Simulation summary

rhombohedral Sb₆O₈Se (No. 148); the study of doping limits (r2SCAN, against HSE06's band edges); E_pin(p-type) − E_VBM 1.15 eV